DFT results

Calculations on a 2D sheet of Ge₂Sb₄Se₃Te₅ (Cm, monoclinic) (1-layer-thick film) with rev-vdW-DF2 yield a cleaving energy of 0.4 J/m2. Calculations on a 2D sheet of GeSSe (P3m1, trigonal) (2L) with PET-OMat-S+D3(BJ) (machine-learned potential) yield a cleaving energy of 0.4 J/m2. With PET-OMat-S+D3(BJ) (machine-learned potential), we obtain for a 2D sheet of TiHf₃S₈ (P2/m, monoclinic) (2L) a cleaving energy of 0.4 J/m2. With PBE+D3(BJ), we obtain for a sheet of VSnS2Se2 (Pm) (1 layer) a cleaving energy of 0.4 J/m2. With PBE+D3(BJ), we obtain for a sheet of WMoS3Se (Cm) (1 layer) a cleaving energy of 0.6 J/m2. With MACE-MPA-0+D3(BJ) (machine-learned potential), we obtain for a 2D sheet of 3R-molybdenum disulfide (R3m, rhombohedral) (4L) a cleaving energy of 0.6 J/m2. With PBE+D3(BJ), we obtain for a 2D sheet of SnTaSe₄ (P2/m, monoclinic) (1-layer-thick film) a cleaving energy of 0.4 J/m2. Calculations on a 2D sheet of beta-gallium(II) sulfide (P6₃/mmc, hexagonal) (2L) with DFT (LDA) yield a cleaving energy of 0.1 J/m2. Calculations on a 2D sheet of cadmium chloride (CdCl₂) (R3̄m, rhombohedral) (2L) with r2SCAN+D3(BJ) yield a cleaving energy of 0.2 J/m2. With PET-OMAD-S+D3(BJ) (machine-learned potential), we obtain for a 2D sheet of GaInSSe (R3m, rhombohedral) (3L) a cleaving energy of 0.5 J/m2. Calculations on a 2D sheet of SnTiSe₄ (P2/m, monoclinic) (2L) with PBE+D3(BJ) yield a cleaving energy of 0.4 J/m2. With DFT (LDA), we obtain for a sheet of MnFeP2Te6 (R3) (1 layer) (remark: doubtful: it includes the strain energy of another functional's geometry) a cleaving energy of 0.3 J/m2.